Computed values

We ran r2SCAN with HSE06 band edges on a Lu self-interstitial in M'-LuO4Ta (P2/c, monoclinic) (in the growth that favours it most) and found that its formation energy with Fermi level at valence band top (charge +3) is -6.27 eV, its formation energy with Fermi level at valence band top (charge +2) is -2.17 eV, its formation energy with Fermi level at valence band top (charge +1) is 2.10 eV and its formation energy with Fermi level at valence band top (charge 0) is 6.89 eV.